With HSE06+BSE, we obtain for CaAt2 [P-3m1] ((0001)-plane biaxial strain: +1%) a n at 589 nm including e–h interaction of 2.355.

With HSE06+BSE, we obtain for SrCaY4O8 [F-43m] ((001)-plane biaxial strain: -2.4%) a n at 589 nm including e–h interaction of 1.988.